Calculated properties

PET-OMAD-S (machine-learned potential) gives the zirconium niobium antimonide ZrNbSb in #139 a compression modulus of 129 GPa.
r2SCAN meta-GGA gives Cu2 Hf2 In2 Ni1 Pd1 in #115 a compression modulus of 148 GPa.
r2SCAN meta-GGA predicts that ScHfIrPd intermetallic in #216 has a compression modulus of 171 GPa.
SevenNet-0+D3(BJ) (machine-learned potential) gives Na5HCl2F2 in C2/m a compression modulus of 28 GPa.